- Lu6O12Te (space group R-3, no. 148): PBEsol formation enthalpy -3.16 eV atom⁻¹
- Ag2PbPd3 (space group Cmmm, no. 65): LDA (remark: doubtful: it includes the strain energy of another functional's geometry) formation enthalpy -0.15 eV atom⁻¹
- Al3Ga2InP6 (space group C2, no. 5): LDA (remark: doubtful: it includes the strain energy of another functional's geometry) formation enthalpy -0.49 eV atom⁻¹
- Lu2Au (space group Pnma): r2SCAN formation enthalpy -0.71 eV atom⁻¹